First-principles data

CaV4O9 (space group P4/n); the RPA on the spins' coupling (on r2SCAN+U's orbitals); lead of parallel spins by the RPA: -8 meV per magnetic atom